DFT results

Calculations on neodymium oxyselenide in No. 164 with GGA-PBEsol (remark: not the ground state) yield a cell volume (5 atoms) of 91.93 Å³.

Calculations on ε-gallium monotelluride with rev-vdW-DF2 yield a cell volume of 245.3 Å³ and a number of atoms in the cell of 8.

With r²SCAN+rVV10, we obtain for stannous telluride in No. 62 a cell volume (8 atoms) of 257.7 Å³.

Calculations on AlHf<sub>6</sub>Ge<sub>13</sub>O<sub>38</sub>(AsO<sub>4</sub>) in No. 2 with r²SCAN yield a cell volume (126 atoms) of 1726 Å³.

Calculations on Tb<sub>2</sub>CrTaO<sub>7</sub> (terbium chromium tantalum oxide) in No. 91 with r²SCAN+U yield a cell volume of 533.7 Å³, a number of atoms in the cell of 44 and a volume per atom of 12.13 Å³.

With HSE, we obtain for Ta<sub>5</sub>C<sub>4</sub>N in No. 166 a cell volume (hexagonal axes, 30 atoms) of 327.9 Å³ and a volume per atom of 10.93 Å³.

With r²SCAN, we obtain for Rb<sub>2</sub>Cd<sub>5</sub>In<sub>3</sub>O<sub>10</sub> (rubidium cadmium indium oxide) in No. 6 a cell volume of 284.8 Å³, a number of formula units Z of 1 and a volume per atom of 14.24 Å³.

With GGA-PBE, we obtain for the Pt-Co-Al compound PtCoAl in No. 156 a cell volume (3 atoms) of 40.79 Å³.

Calculations on Hf<sub>4</sub>CoNi<sub>3</sub>Si<sub>4</sub> (hafnium cobalt nickel silicide) in No. 6 with GGA-PBEsol yield a cell volume of 170.1 Å³ and a number of atoms in the cell of 12.

Calculations on CsRb<sub>2</sub>Au<sub>3</sub>P<sub>2</sub> (cesium rubidium gold phosphide) in No. 166 with GGA-PBEsol yield a cell volume (hexagonal axes) of 688.9 Å³ and a number of formula units Z of 3.

With BEEF-vdW, we obtain for the Mn-Pd-Pt compound Mn<sub>4</sub>PdPt<sub>3</sub> in No. 139 a cell volume of 242.1 Å³ and a number of formula units Z of 2.

With r²SCAN, we obtain for potassium hexafluoroarsenate(V) in No. 148 a cell volume (hexagonal axes) of 331.0 Å³ and a number of atoms in the cell of 24.